Calculated properties

| crystal | space group | case | method | result |
|---|---|---|---|---|
| Hf3GeO8 | I-42m | - | r2SCAN, of the electrons alone, at long wavelengths | Δn 0.078; refractive index n 2.126 |
| Cs2NaGdP2 | Ibam | - | r2SCAN+rVV10 | density-of-states mass of conduction electrons 0.36 m_e; 300 K effective density of conduction-band states NC 5.5e+18 cm^-3; CB1–CB2 separation within the CBM spin channel 0.23 eV; energy of the opposite-spin conduction band minimum above the CBM 0.21 eV; hole effective mass 1.1 m_e; valence-band density-of-states effective mass 1.2 m_e |
| HfPt3Zn2 | P4/mmm | on the lattice of VPt3Zn2 | WC | theoretical E_gap 0.0 eV |
| SC16 GaAs | - | +1.5% (111) biaxial strain | CHGNet 0.3.0+D3(BJ) (machine-learned potential) | strain energy Es 1.936 meV per atom; direction-averaged in-plane stress σip (positive for tension) 0.971 GPa |
| ScHfNiSi2 | C2/m | - | r2SCAN | elastic tensor component C46 15.4 GPa |
| LaMgNi2Ge2 | P-3m1 | - | r2SCAN | real part of the relative permittivity at 633 nm 0.65; Im(ε) at 633 nm 10 |
| Ta2TiCo9 | P-3m1 | -3% (0001) biaxial strain | r2SCAN | ε⊥ (normal to the (0001) plane) 1.571 % |
| Pb2Sn2SeTe3(100) surface | C2/m | 21.8-Å-thick slab | r2SCAN | surface electron affinity 4.3 eV |